{"compound": "Sc6Fe2Al", "space_group": "Immm", "system": "(101) surface", "method": "r2SCAN", "work function [eV]": 3.72}
{"compound": "Hf₄PtPd", "space_group": "No. 123", "method": "HISS", "volume [Å³/atom]": 19.5}
{"compound": "Ag₂WS₄", "space_group": "No. 111", "method": "r2SCAN+rVV10 and r2SCAN", "largest longitudinal e [C/m²]": 0.04, "largest longitudinal d [pC/N]": 4.0, "largest shear d [pC/N]": 7.4, "size of hydrostatic d [pC/N]": 0.0, "largest longitudinal g [mV m/N]": 83.5, "largest thickness coupling k2 [%]": 0.1}
{"compound": "TiCd(001)", "space_group": "No. 129", "method": "r2SCAN", "surface energy [J/m2]": 0.95}